Compound  Symmetry  System  Method  Result
In10Pb3Te3  P4/mmm  -  r²SCAN+rVV10  density 7.72 g cm⁻³; cohesive energy 2.84 eV atom⁻¹; DOS at E_F 0.33 per eV per atom
KNaPb2O3  P1  -  DFT (r2SCAN)  ΔE_f -1.38 eV atom⁻¹
Heusler ScPd2In  Fm-3m  -  AM05  electronic density of states near the Fermi level (within about 0.2 eV) 0.497 states/eV per atom; avg. Fermi velocity v_F 6.424 10⁵ m/s
Cs2Li3Br5  C2/m  -  r²SCAN+rVV10  energy gain from the polar distortion 0.0 meV/atom; polarization switching barrier 0.0 meV/atom
TaMoB4  P6/mmm  -  DFT (r2SCAN)  mean atomic volume 8.9 A^3/atom
ReCoOsIr5  P4/nmm  -  DFT (r2SCAN)  cohesive energy 7.04 eV atom⁻¹; DOS at E_F 0.85 per eV per atom
Cu2PdCl6  P-31m  -  DFT (r2SCAN)  ΔE_f -0.64 eV atom⁻¹
CuAu-ordered InGaSb2  P-4m2  on the lattice of InAlSb2  DFT-PBEsol  mean nearest-neighbour distance 2.715 Å; mean distance between the gallium site and the 4 closest atoms 2.684 Å